Simulation summary

At the r2SCAN+U level, Cu3Ra2O5 (Cmmm, no. 65) shows a highest vibration at Γ, without the longitudinal shift of 577 cm⁻¹, a share of the strongest infrared line in the strength of all of 24 %, a strength of the strongest infrared line of 1461 km/mol per formula unit and a strength per volume of all the infrared lines of 37.99 km/mol per Å³.
At the DFT-r2SCAN level, Ni2SrAs4 (I4/mmm, no. 139) shows a highest vibration at Γ, without the longitudinal shift of 273 cm⁻¹, a lowest optical vibration of 45 cm⁻¹ and a frequency of Sr in step with its own copies of 76 cm⁻¹.